First-principles data

Calculations on Al3SiCP2N (Cm) with MACE-MPA-0 (machine-learned potential) yield a unit-cell volume (32 atoms) of 477.5 Å³.

With LDA, we obtain for Pb2CdSnTe4 (P2/m) a volume of the conventional unit cell of 241.8 Å³ and a number of formula units Z of 1.

Calculations on monoclinic Ga2Al2NSb3 (Pm, #6) with MACE-MPA-0 (machine-learned potential) yield a volume of the conventional unit cell (8 atoms) of 199.0 Å³.

With HSE06, we obtain for V2CPb (P63/mmc) a unit cell volume (Z = 2) of 113.2 Å³.

Calculations on monoclinic Pt3S2Se4 (C2/m, #12) with PBEsol yield a conventional cell volume (18 atoms) of 343.6 Å³.

With PBEsol, we obtain for monoclinic CaAlSiN3 (Cc, #9) a cell volume of 280.3 Å³, a number of formula units Z of 4 and a volume per atom of 11.68 Å³.

With rev-vdW-DF2, we obtain for triclinic TaTiW8 (P-1, #2) a cell volume (10 atoms) of 160.2 Å³.

Calculations on CuAu-I AlGaAs2 with GFN1-xTB (tight binding) yield a conventional cell volume of 91.26 Å³, a number of formula units Z of 1 and a volume per atom of 22.81 Å³.